DFT results

With r2SCAN+rVV10, we obtain for trigonal InRuO₃ [P31c] a unit cell volume of 231.2 Å³ and a number of atoms in the cell of 20.

Calculations on monoclinic WMoRuCo₅ [C2] with PBEsol yield a unit cell volume of 557.3 Å³, a number of atoms in the cell of 48 and a volume per atom of 11.61 Å³.

Calculations on trigonal Al₃NPAs [P3m1] with AM05 yield a unit cell volume of 211.0 Å³ and a number of atoms in the cell of 12.

With PBEsol, we obtain for tetragonal UCr₄C₄ [I4/m] a cell volume V (18 atoms) of 183.7 Å³.

Calculations on orthorhombic PbPuO₄ [Pbcm] with r2SCAN+U yield a conventional cell volume of 356.9 Å³ and a number of atoms in the cell of 24.

Calculations on orthorhombic ZrHfNiSi₃ [Amm2] with LDA yield a unit cell volume of 186.7 Å³ and a number of atoms in the cell of 12.

With r2SCAN, we obtain for Y2Cu2Ge3 [Cmcm] a unit cell volume of 508.5 Å³ and a number of atoms in the cell of 28.

Calculations on trigonal TlSn₂Te₃ [P3̄m1] with r2SCAN+rVV10 yield a unit cell volume of 192.8 Å³, a number of atoms in the cell of 6 and a volume per atom of 32.13 Å³.

Calculations on kesterite copper zinc germanium sulfide [I4̄] with PBEsol yield a cell volume of 290.7 Å³ and a number of formula units Z of 2.

Calculations on orthorhombic V₂MoO₈ [Cmm2] with CHGNet 0.3.0 (machine-learned potential) yield a volume of the unit cell of 300.3 Å³ and a number of atoms in the cell of 22.

With optB88-vdW, we obtain for C15 Laves phase CeIr₂ a unit cell volume of 445.0 Å³ and a number of formula units Z of 8.

With PBE, we obtain for orthorhombic Rh₃Ga [Pmmn] a unit cell volume of 113.3 Å³, a number of atoms in the cell of 8 and a volume per atom of 14.16 Å³.